Computed values

| formula | symmetry | theory | conventional cell volume (Z = 1) [Å³] | volume per atom [Å³] |
|---|---|---|---|---|
| CuMn₃Ti₄ | #47 | r2SCAN meta-GGA | 115.9 | 14.49 |